Computed values

CaZr₄S₈ (C2/m) was studied in DFT (r2SCAN), where its plasma energy ħω_p equals 2.77 eV, its Fermi-surface rms average of v_F equals 4.16 ×10⁵ m/s, its ρ_0 × λ equals 27.8 ×10⁻¹⁶ Ω m², its smallest principal plasma frequency equals 0.23 eV, its largest principal plasma frequency equals 3.43 eV and its resistivity × MFP along the best axis equals 18.1 ×10⁻¹⁶ Ω m².

Within r2SCAN+rVV10, Rb3UPu3S8 (R-3m) is found to have a ΔE_hull of 6 meV per atom, a cohesive energy of the solid of 4.87 eV per atom and a mass density of 5.47 g/cm³.

Na₂PtI₆ (R3̄) was studied in PET-OMat-S+D3(BJ) (machine-learned potential), where its bulk modulus B equals 18 GPa.

Within DFT-PBEsol, the (110) surface plane of BaY₄In₅ (P4/mmm) (slab thickness = 5.3 Å) is found to have a theoretical bandgap of 0.00 eV.

Within DFT (r2SCAN), ScZr3Zn4 (P4/mmm) is found to have a wavelength of the reflectance dip of 440 nm and a dip reflectivity R_dip of 49 %.

Within DFT (r2SCAN), Zr₄CuAl₂ (I4mm) is found to have a ħω_p (intraband, unscreened) of 3.29 eV, a lowest of the three principal unscreened plasma energies of 2.62 eV, a lowest volume plasmon energy E_p of 16.10 eV, a localized surface plasmon resonance quality factor −ε_1/ε_2 at 633 nm of 0.21, an absorptance averaged over the solar spectrum in the opaque limit of 39 % and a visible transmittance T_vis at a film thickness of 10 nm of 25 %.

Within PET-OMat-S (machine-learned potential), Sc₂AsN (P4/mmm) is found to have an E_form of -1.13 eV per atom.

Within PET-OMat-S (machine-learned potential), SrAu₄CuGa₂ (R3̄m) (remark: without LO-TO splitting) is found to have a highest optical phonon frequency at Γ of 175 1/cm.

Within HSE12, SrPd2SiAs (I4mm) (on the lattice of SrPd2SiP) is found to have a softest optical mode frequency at q = 0 (negative if unstable) of 97.74 1/cm.

WSi (P2₁3) was studied in DFT (r2SCAN), where its net magnetic moment μ equals 0.00 μB/atom.

Gd₂Ni₂GeSi (P6̄m2) was studied in PBEsol+U, where its theoretical bandgap equals 0.00 eV.

Within DFT (LDA), InAlTe₃ (P2₁/m) (+2.4% shear deformation between [010] and [001]) is found to have a theoretical bandgap of 0.42 eV.

BeSiAsP (I212121) was studied in DFT (r2SCAN) (remark: signs depend on the cell's orientation), where its electronic part of the linear electro-optic coefficient r63 equals -1.15 pm/V, its electronic part of the linear electro-optic coefficient r41 equals -1.14 pm/V and its electronic part of the linear electro-optic coefficient r52 equals -1.13 pm/V.

CoPtSi (F-43m) was studied in DFT (LDA), where its softest optical mode frequency at q = 0 (negative if unstable) equals 237.8 1/cm.

Within DFT (r2SCAN), KCoZnH6 (P312) is found to have a nearest-neighbour Co–H distance of 1.53 angstrom, a nearest-neighbour Zn–H distance of 1.84 angstrom and a nearest-neighbour K–H distance of 2.51 angstrom.

Cs₂K₂OAt₂ (I4/mmm) was studied in DFT (LDA) (remark: doubtful), where its orientationally averaged electronic relative permittivity ε_r,∞ equals 3.454 and its orientationally averaged refractive index in the long-wavelength limit equals 1.858.